Simulation summary

Within r²SCAN+rVV10, I-42d CuGaSe2(101) on Fd-3m Si(100), fit 4 is found to have an interfacial work of separation of 1.38 J m⁻², a shortest interatomic distance across the interface of 2.23 Å and a dipole-induced potential shift at the interface of -0.0676 eV.
orthorhombic MoO3(100) on top of orthorhombic Na2PtO2(001) was studied in r²SCAN+rVV10, where its interfacial work of separation equals 0.95 J m⁻², its shortest interatomic distance across the interface equals 2.23 Å and its dipole-induced potential shift at the interface equals 3.74 eV.